Cs1 Ga25 Ge23 Te24 (space group R3) by r2SCAN+rVV10 -> density 4.72 g/cm³, energy above competing phases 23 meV/atom, cohesive energy 3.43 eV/atom
Ag2 Au1 Ba3 Bi3 (space group Cmcm), without spin polarization by r²SCAN -> density 8.03 g/cm³, cohesive energy 3.30 eV/atom, states at Fermi level 0.02 per eV per atom
cotunnite-type barium hydride by r2SCAN+rVV10 -> density 4.25 g/cm³, energy above competing phases -239 meV/atom, cohesive energy 2.96 eV/atom [experimental value: density = 4.21 g/cm³ (273 K, printed as specific gravity)]
As3 Rb1 Zn4 (space group P63/mmc) by r2SCAN+rVV10 -> density 5.36 g/cm³, energy above competing phases 24 meV/atom, cohesive energy 2.45 eV/atom
Al1 Co2 Lu2 Si3 (space group Cm) by DFT-LDA -> density 8.28 g/cm³, states at Fermi level 0.24 per eV per atom
strontium carbide-II by r²SCAN -> density 3.21 g/cm³, cohesive energy 5.82 eV/atom [experimental value: SrC2 (tetragonal, I4/mmm): density = 3.2 g/cm³]
In1 Ir1 Sc2 (space group P4/mmm) by r²SCAN -> density 8.42 g/cm³, energy above competing phases 9 meV/atom, cohesive energy 5.23 eV/atom, states at Fermi level 0.51 per eV per atom
Mg1 P1 Rb1 (space group P4/nmm) by r2SCAN+rVV10 -> density 2.97 g/cm³, cohesive energy 2.86 eV/atom
Cl3 Cr1 Tl1 (space group P3121) by r2SCAN+U -> density 4.85 g/cm³, energy above competing phases 7 meV/atom
Ag2 Lu1 (space group I4/mmm) by r²SCAN -> density 10.78 g/cm³, energy above competing phases -53 meV/atom, cohesive energy 3.67 eV/atom, states at Fermi level 0.32 per eV per atom
Cu3 Ni1 Sb2 (space group P-4m2) by r²SCAN -> density 8.67 g/cm³, energy above competing phases 64 meV/atom, cohesive energy 3.60 eV/atom, states at Fermi level 0.38 per eV per atom
Ir1 P1 Ti1 (space group P63mc) by r²SCAN -> density 10.20 g/cm³, energy above competing phases 212 meV/atom, cohesive energy 5.99 eV/atom, states at Fermi level 0.21 per eV per atom
Ba2PtP2 (space group Cmc21) by GGA-PBE -> density 6.58 g/cm³, energy above competing phases 58 meV/atom, cohesive energy 4.29 eV/atom
O5 Si1 Sn1 Sr1 (space group C2/c) by r²SCAN -> density 5.05 g/cm³, energy above competing phases 7 meV/atom, cohesive energy 5.73 eV/atom
TbMnO3 (space group Pnma) by r2SCAN+U -> density 7.60 g/cm³, energy above competing phases -38 meV/atom
Al1 B4 N1 O6 (space group P-6) by r²SCAN -> density 2.45 g/cm³, energy above competing phases 229 meV/atom, cohesive energy 6.53 eV/atom
Ba4 I1 P2 (space group R-3m) by optB86b-vdW -> density 4.05 g/cm³, energy above competing phases 33 meV/atom, states at Fermi level 0.32 per eV per atom
CaZn2F6 (space group P42/mnm) by r²SCAN -> density 4.09 g/cm³, cohesive energy 4.25 eV/atom
Bi4 Na5 (space group I4/mmm) by r2SCAN+rVV10 -> density 6.08 g/cm³, energy above competing phases 67 meV/atom, cohesive energy 2.11 eV/atom, states at Fermi level 0.34 per eV per atom
CuCrO(AsO4) (space group C2/c) by r²SCAN -> density 5.03 g/cm³, cohesive energy 4.57 eV/atom
Ge1 S3 Sc1 (space group R-3) by DFT-LDA -> density 3.48 g/cm³
Br7 Mn2 Mo1 (space group P2/c) by r2SCAN+U+rVV10 -> density 3.93 g/cm³, energy above competing phases 40 meV/atom
Li2BaSiS4 (space group I-42m) by r²SCAN -> density 2.90 g/cm³, energy above competing phases -9 meV/atom, cohesive energy 4.31 eV/atom
As1 Bi1 Cu1 La1 (space group P4/nmm) by GGA-PBEsol -> density 8.76 g/cm³, states at Fermi level 0.26 per eV per atom